Simulation summary

Ir2 Mn1 Rh1 (I4/mmm, tetragonal) by r2SCAN → calculated VBM–CBM gap 0.00 eV
Ba1 Cu4 S3 (Cmcm, orthorhombic), Co_Cu defect, at (0, 0.5, 0.13), Wyckoff 8f, defect E_form minimized over allowed chemical potentials by r2SCAN with HSE06 band edges (remark: The perfect crystal gains by a distortion that a defect or a carrier set off in another calculation, so it is probably unstable at 0 K, and these numbers are for the undistorted form) → defect formation energy E^f for a mid-gap Fermi level 0.63 eV
As4 Hf2 Ni1 Pd3 Zr1 (Pm, monoclinic) by HSE06 + spin-orbit coupling → Seebeck coefficient α without doping (third most conductive axis, T = 300 K) 11 μV/K, Seebeck coefficient α without doping (third most conductive axis, T = 600 K) 18 μV/K, Seebeck coefficient α without doping (third most conductive axis, T = 900 K) 2 μV/K
HfS₂(0001)/hexagonal BN(0001) interface by r2SCAN+rVV10 → work of separation W_sep 0.303 J/m^2, shortest interatomic distance across the interface 3.34 angstrom, interfacial dipole 0.238 eV
MnFe3PdB4 (P42mc), (112) surface by r2SCAN → surface energy per unit area 1.99 J/m^2
Bi1 Ni1 O6 Sr2 (I4/m, tetragonal), at a temperature of 300 K by r2SCAN+U → lattice contribution to the thermal conductivity parallel to a 2.1 W m-1 K-1, lattice thermal conductivity along the b axis 2.1 W m-1 K-1, κ_ph ∥ c 2.4 W m-1 K-1
Ge2 O8 Si1 Sn1 (Cmmm, orthorhombic) by PET-OMAD-S (machine-learned potential) → lowest ω_opt(Γ) (< 0 if imaginary) 130.1 cm⁻¹, direction-averaged lattice contribution to the thermal conductivity at 300 K 21.65 W m-1 K-1, average lattice thermal conductivity of the isotopically pure crystal at 300 K 22.45 W m-1 K-1
La₂Sb–Si(001) interface by r2SCAN → energy per unit interface area -0.06 J/m^2
Sc2Ir2B (Imma) by r2SCAN (remark: the magnetic order is undecided) → maximum on-site magnetic moment 0.19 μB, net magnetization 0.01 T, abs(P(E_F)) 7 %, energy by which FM order is favored over the best competing order 0.0 meV per magnetic atom
Cl6 Li1 Np1 Rb1 (P-31c, trigonal) by r2SCAN+rVV10 (remark: without LO-TO splitting) → highest phonon wavenumber at q = 0 (without LO–TO splitting) 328 cm⁻¹
B1 Pd1 Rh2 Y1 (P4/mmm, tetragonal) by r2SCAN → shear modulus 78.7 GPa, Young modulus 207 GPa, ν 0.31, ρ 9.23 g/cc, inverse volume compressibility 184 GPa, universal elastic anisotropy index 0.50
Pt3 Rh1 Sn4 (P2/m, monoclinic) by r2SCAN → partial DOS of Rh 4d states at E_F per eV and Rh atom 0.43, partial DOS of Pt 5d states at E_F per eV and Pt atom 0.23, partial DOS of Sn 5s states at E_F per eV and Sn atom 0.062, partial DOS of Sn 5p states at E_F per eV and Sn atom 0.39
Al1 Ga2 Rh5 (Pbam, orthorhombic) by r2SCAN → ρλ along the worst axis 27.4 ×10⁻¹⁶ Ω m²
Cs4 O12 Pu3 Rb1 (I4/mmm, tetragonal) by r2SCAN+U → mean atoms-in-molecules (AIM) basin volume for Cs 30.9 Å3, mean atoms-in-molecules (AIM) basin volume for Rb 22.2 Å3, mean atoms-in-molecules (AIM) basin volume for Pu 14.3 Å3, mean atoms-in-molecules (AIM) basin volume for O 14.8 Å3
Ti3Cr2C2N3 (I4mm), on the lattice of Zr3Cr2C2N3 by r2SCAN → mean distance to the closest neighbouring atom 2.139 angstrom, ⟨d_NN⟩ (Ti site, 6-fold coordination) 2.257 angstrom
MnTeS4 (P2/m) by HSE06 → calculated VBM–CBM gap 0.09 eV
Cs3 Ho2 S6 Y1 (C2/m, monoclinic) by r2SCAN+rVV10 → splitting of the top two valence bands 0.00 eV
Cu2 Mn1 S2 Sn1 Te2 (C2, monoclinic) by r2SCAN → Cu-site V_zz -2.21 ×10²¹ V/m², η of the EFG at Cu 0.52, size of the Cu NMR quadrupolar coupling C_Q 11.7 MHz, highest pure quadrupole resonance frequency of copper 6.13 MHz, Mn-site V_zz -2.98 ×10²¹ V/m², η of the EFG at Mn 0.69
PtPSe4 (C2/m) by r2SCAN+rVV10 → ρλ along the worst axis 64.0 ×10⁻¹⁶ Ω m²
As1 Au1 O4 (C2/c, monoclinic), Mo_As defect by HSE06 → donor level (+/0) above E_v 2.24 eV, donor level (+/0) below E_c 1.48 eV, acceptor level (0/-) above E_v 3.42 eV, acceptor level (0/-) below E_c 0.30 eV
Cd1 S3 Se1 Zn3 (P3m1, trigonal) by PET-OMAD-S (machine-learned potential) → lowest ω_opt(Γ) (< 0 if imaginary) 39.60 cm⁻¹, direction-averaged lattice contribution to the thermal conductivity at 300 K 9.688 W m-1 K-1, 300 K lattice thermal conductivity (LTC) transverse to the c axis 10.68 W m-1 K-1, phonon thermal conductivity along the c-axis at 300 K 7.699 W m-1 K-1, average lattice thermal conductivity of the isotopically pure crystal at 300 K 10.13 W m-1 K-1
Au6 Pd1 Ti1 (C2/m, monoclinic) by r2SCAN → shortest Ti–neighbor distance in the first coordination shell 2.842 angstrom, longest Ti–X distance (X = first-shell neighbor) 2.893 angstrom
Ag1 Cr2 O7 Sc1 (C2, monoclinic) by r2SCAN+U → Pugh's ductility index (B/G) 2.96, compressional wave velocity 5.83 km/s, shear wave velocity 2.81 km/s, average sound velocity 3.16 km/s, T_Debye 396 K, κ_L,min 1.1 W m-1 K-1
NiAgPd2Au2 (P3m1), on the lattice of NiAgPd2In2 by SCAN+rVV10 → density of states within about 0.2 eV of the Fermi energy 0.839 states/eV per atom, spin polarization near E_F -74.29 %, maximum atom-resolved spin moment 0.755 μB
MgCd2S3 (P3m1), neutral Cd vacancy (site 1 of 2), 24-atom cell, from the pure elements by PET-OMat-S (machine-learned potential) → defect formation energy 4.04 eV
Au2 Mg2 Pd5 (C2/m, monoclinic) by r2SCAN → real permittivity ε′ at 633 nm -7.8, imaginary part of the dielectric function at 633 nm 18
Sn2 Te3 (Pnma, orthorhombic) by HSE06 → calculated smallest direct gap 0.39 eV, ρ 6.12 g/cc, energy relative to competing phases 47 meV/atom
Cd1 Cu2 S4 Si1 (I-42m, tetragonal) by r2SCAN → root-mean-square displacement of Cu along one axis at 0 K 0.054 angstrom, root-mean-square displacement of Cd along one axis at 0 K 0.046 angstrom, root-mean-square displacement of Si along one axis at 0 K 0.047 angstrom, root-mean-square displacement of S along one axis at 0 K 0.050 angstrom
Si2N2O (Cmc21), C on N's site next to a vacancy of N by r2SCAN (remark: C_N–v_N(0) can rearrange into a lower defect; C_N–v_N can rearrange into a lower defect; v_N can rearrange into a lower defect) → binding energy of the complex (C_N (q = -1) + V_N (q = +1) → (C_N–V_N) (q = 0), positive if bound) 1.32 eV
Cd1 F6 Ru1 (R-3, rhombohedral) by r2SCAN → magnetization M 0.25 Bohr magnetons per atom
As2 Ba2 Mg2 O1 (P6₃/mmc, hexagonal) by r2SCAN+rVV10 → largest phonon frequency in the Brillouin zone 581 cm⁻¹, phonon band center 192 cm⁻¹, equivalent Debye temperature for the first phonon frequency moment 369 K, largest phonon DOS gap 140 cm⁻¹, zero-point vibrational energy 35.8 meV/atom, specific isochoric heat capacity c_v at T = 298 K 0.326 kJ/(kg K)
S3 Te1 Zn4 (R3m, rhombohedral), V_S (q = 0) defect (site 1 of 3), pure-element reservoirs, 32-atom supercell by MACE-MPA-0 (machine-learned potential) → defect formation energy 3.73 eV